First-principles data

Ge(IO3)4 (space group P-1) by r2SCAN+rVV10 => formation energy relative to the convex hull 20 meV/atom, atomization energy per atom 3.15 eV/atom, mass density 5.24 g/cm^3, formation enthalpy with spin-orbit coupling -0.539 eV/atom
alpha-plutonium(III) oxide by r2SCAN+U => formation energy relative to the convex hull 0.0 meV/atom, mass density 10.53 g/cm^3 [observed: density = 10.2 g/cm³ (cubic, theoretical density)]